Computed values

* BaLaCl4 [C2/c, #15]: r2SCAN+rVV10 energy above hull 24 meV/atom, cohesive energy 4.73 eV/atom, states at Fermi level 0.08 per eV per atom, unenhanced Sommerfeld coefficient 1.14 mJ/(mol K²), density 3.92 g/cm³
* AuCH5SBr3 [P1, #1]: r2SCAN+rVV10 energy above hull 0.0 meV/atom, cohesive energy 3.02 eV/atom, states at Fermi level 0.04 per eV per atom, unenhanced Sommerfeld coefficient 1.2 mJ/(mol K²), density 4.42 g/cm³, formation energy with spin-orbit coupling -0.227 eV/atom
* Mo3Ir5 [Amm2, #38]: DFT (r2SCAN) energy above hull 3 meV/atom, cohesive energy 6.92 eV/atom, states at Fermi level 0.62 per eV per atom, unenhanced Sommerfeld coefficient 11.60 mJ/(mol K²), density 17.82 g/cm³, formation energy with spin-orbit coupling -0.353 eV/atom
* Nb3C2P [P6_3/mmc, #194]: DFT (r2SCAN) energy above hull 55 meV/atom, cohesive energy 7.08 eV/atom, states at Fermi level 0.50 per eV per atom, unenhanced Sommerfeld coefficient 7.02 mJ/(mol K²), density 7.24 g/cm³
* Ni3AgSi6 [R-3m, #166]: DFT (r2SCAN) energy above hull 29 meV/atom, cohesive energy 4.77 eV/atom, states at Fermi level 0.16 per eV per atom, unenhanced Sommerfeld coefficient 3.8 mJ/(mol K²), density 5.44 g/cm³
* La8Ge3Te4S [R-3m, #166]: r2SCAN+rVV10 energy above hull 2 meV/atom, cohesive energy 5.38 eV/atom, states at Fermi level 0.32 per eV per atom, unenhanced Sommerfeld coefficient 12.2 mJ/(mol K²), density 6.13 g/cm³, formation energy with spin-orbit coupling -1.681 eV/atom
* TiNb2 [I4/mmm, #139]: DFT (r2SCAN) energy above hull 55 meV/atom, cohesive energy 5.79 eV/atom, states at Fermi level 1.88 per eV per atom, unenhanced Sommerfeld coefficient 13.29 mJ/(mol K²), density 7.32 g/cm³
* MoNi2Pd5 [Pbam, #55]: DFT (r2SCAN) energy above hull 72 meV/atom, cohesive energy 4.43 eV/atom, states at Fermi level 0.76 per eV per atom, unenhanced Sommerfeld coefficient 14.24 mJ/(mol K²), density 11.16 g/cm³
* ScRu3Al2 [Cmmm, #65]: DFT (r2SCAN) energy above hull 9 meV/atom, cohesive energy 5.67 eV/atom, states at Fermi level 0.83 per eV per atom, unenhanced Sommerfeld coefficient 11.70 mJ/(mol K²), density 7.78 g/cm³
* Sc6SbSe2S3 [C2/m]: DFT (r2SCAN) energy above hull 62 meV/atom, cohesive energy 5.21 eV/atom, states at Fermi level 0.44 per eV per atom, unenhanced Sommerfeld coefficient 12.4 mJ/(mol K²), density 4.52 g/cm³, formation energy with spin-orbit coupling -1.826 eV/atom
* NbFe2 [Fd-3m, #227]: DFT (r2SCAN) energy above hull 8 meV/atom, cohesive energy 5.27 eV/atom, states at Fermi level 1.07 per eV per atom, unenhanced Sommerfeld coefficient 7.59 mJ/(mol K²), density 8.29 g/cm³
* Ti2VGa2 [P4/mbm, #127]: DFT (r2SCAN) energy above hull 31 meV/atom, cohesive energy 4.37 eV/atom, states at Fermi level 0.43 per eV per atom, unenhanced Sommerfeld coefficient 5.05 mJ/(mol K²), density 5.98 g/cm³
* V4Rh3Ir2 [C2/m, #12]: DFT (r2SCAN) energy above hull 71 meV/atom, cohesive energy 5.92 eV/atom, states at Fermi level 0.78 per eV per atom, unenhanced Sommerfeld coefficient 16.56 mJ/(mol K²), density 12.14 g/cm³, formation energy with spin-orbit coupling -0.446 eV/atom
* Ca2AuGeSi2 [Fmmm, #69]: DFT (r2SCAN) energy above hull 0.0 meV/atom, cohesive energy 4.15 eV/atom, states at Fermi level 0.12 per eV per atom, unenhanced Sommerfeld coefficient 1.68 mJ/(mol K²), density 5.19 g/cm³, formation energy with spin-orbit coupling -0.696 eV/atom
* Mg4Pd2InGa [P-6m2, #187]: DFT (r2SCAN) energy above hull 26 meV/atom, cohesive energy 3.00 eV/atom, states at Fermi level 0.31 per eV per atom, unenhanced Sommerfeld coefficient 5.92 mJ/(mol K²), density 5.42 g/cm³
* BaSrAg2Zn2 [P-3m1, #164]: DFT (r2SCAN) energy above hull 18 meV/atom, cohesive energy 2.34 eV/atom, states at Fermi level 0.57 per eV per atom, unenhanced Sommerfeld coefficient 8.10 mJ/(mol K²), density 5.77 g/cm³
* AgAu12Zn3 [P4/mmm, #123]: DFT (r2SCAN) energy above hull 19 meV/atom, cohesive energy 3.13 eV/atom, states at Fermi level 0.30 per eV per atom, unenhanced Sommerfeld coefficient 11.2 mJ/(mol K²), density 16.43 g/cm³, formation energy with spin-orbit coupling -0.115 eV/atom
* LaRhZn [Pnma, #62]: DFT (r2SCAN) energy above hull 7 meV/atom, cohesive energy 4.31 eV/atom, states at Fermi level 0.49 per eV per atom, unenhanced Sommerfeld coefficient 3.45 mJ/(mol K²), density 8.29 g/cm³
* Ir2ZnIn2 [C2/c, #15]: DFT (r2SCAN) energy above hull 104 meV/atom, cohesive energy 4.28 eV/atom, states at Fermi level 0.38 per eV per atom, unenhanced Sommerfeld coefficient 4.45 mJ/(mol K²), density 12.56 g/cm³, formation energy with spin-orbit coupling -0.166 eV/atom
* Sc2MgTiN [P4/mmm, #123]: DFT (r2SCAN) energy above hull 62 meV/atom, cohesive energy 4.68 eV/atom, states at Fermi level 0.58 per eV per atom, unenhanced Sommerfeld coefficient 6.80 mJ/(mol K²), density 3.44 g/cm³
* Sr2Rh4InBi3 [P-4m2, #115]: DFT (r2SCAN) energy above hull 48 meV/atom, cohesive energy 3.96 eV/atom, states at Fermi level 0.65 per eV per atom, unenhanced Sommerfeld coefficient 15.3 mJ/(mol K²), density 9.39 g/cm³, formation energy with spin-orbit coupling -0.461 eV/atom
* La2C2O [C2/c, #15]: DFT (r2SCAN) energy above hull 63 meV/atom, cohesive energy 6.56 eV/atom, states at Fermi level 0.30 per eV per atom, unenhanced Sommerfeld coefficient 3.60 mJ/(mol K²), density 5.53 g/cm³
* GaSi23 [Pm-3n, #223]: DFT (r2SCAN) energy above hull 132 meV/atom, cohesive energy 4.46 eV/atom, states at Fermi level 0.18 per eV per atom, unenhanced Sommerfeld coefficient 10.3 mJ/(mol K²), density 2.25 g/cm³
* Sr6Os2ON6 [R-3, #148]: DFT (r2SCAN) energy above hull 0.0 meV/atom, cohesive energy 4.93 eV/atom, states at Fermi level 0.30 per eV per atom, unenhanced Sommerfeld coefficient 10.6 mJ/(mol K²), density 6.04 g/cm³, formation energy with spin-orbit coupling -1.026 eV/atom
* Mn3CoAsP3 [Pm, #6]: DFT (r2SCAN) energy above hull 76 meV/atom, cohesive energy 3.90 eV/atom, states at Fermi level 0.25 per eV per atom, unenhanced Sommerfeld coefficient 4.72 mJ/(mol K²), density 6.35 g/cm³
* Cr2CoIr8 [C2/m, #12]: DFT (r2SCAN) energy above hull 75 meV/atom, cohesive energy 6.36 eV/atom, states at Fermi level 0.72 per eV per atom, unenhanced Sommerfeld coefficient 18.6 mJ/(mol K²), density 18.73 g/cm³, formation energy with spin-orbit coupling -0.117 eV/atom
* Ba2PdNbO6 [Fm-3m]: DFT (r2SCAN) energy above hull 45 meV/atom, cohesive energy 5.68 eV/atom, states at Fermi level 0.13 per eV per atom, unenhanced Sommerfeld coefficient 3.0 mJ/(mol K²), density 6.89 g/cm³
* Cr3FeRh6 [P2_1/m, #11]: DFT (r2SCAN) energy above hull 36 meV/atom, cohesive energy 4.91 eV/atom, states at Fermi level 0.91 per eV per atom, unenhanced Sommerfeld coefficient 21.5 mJ/(mol K²), density 10.23 g/cm³
* MgHfAgIn [P4mm, #99]: DFT (r2SCAN) energy above hull 97 meV/atom, cohesive energy 3.47 eV/atom, states at Fermi level 0.50 per eV per atom, unenhanced Sommerfeld coefficient 4.72 mJ/(mol K²), density 8.77 g/cm³, formation energy with spin-orbit coupling -0.138 eV/atom
* YPu3O8 [R-3m, #166]: r2SCAN+U energy above hull 29 meV/atom, states at Fermi level 0.28 per eV per atom, unenhanced Sommerfeld coefficient 8.0 mJ/(mol K²), density 10.16 g/cm³, states at Fermi level with spin-orbit coupling 0.28 per eV per atom
* Ba7PSe5 [Cmcm, #63]: r2SCAN+rVV10 energy above hull 47 meV/atom, cohesive energy 4.55 eV/atom, states at Fermi level 0.40 per eV per atom, unenhanced Sommerfeld coefficient 12.2 mJ/(mol K²), density 4.81 g/cm³
* YTa2Fe2 [I4/mmm, #139]: DFT (r2SCAN) energy above hull 196 meV/atom, cohesive energy 5.75 eV/atom, states at Fermi level 0.46 per eV per atom, unenhanced Sommerfeld coefficient 5.40 mJ/(mol K²), density 10.43 g/cm³, formation energy with spin-orbit coupling 0.115 eV/atom